crystal; space group; method; surface energy of the most stable facet and termination [J m-2]; work function of the most stable termination of the lowest-energy surface [eV]
BaSc₁₂S₁₄; P4/mmm; r2SCAN meta-GGA; 0.47; 2.35
NaLi2Ti8Ga7Al2; P4/nmm; r²SCAN+rVV10; 0.22; 2.48